Calculated properties

| Compound | Space group | Theory | Conventional cell volume [Å³] | Number of atoms in the cell | Volume per atom [Å³] |
|---|---|---|---|---|---|
| cubic PbTh3C | Pm-3m, no. 221 | PBEsol | 127.7 | 5 | 25.53 |
| wurtzite GaSb | P6_3mc, no. 186 | LDA | 110.3 | 4 | 27.59 |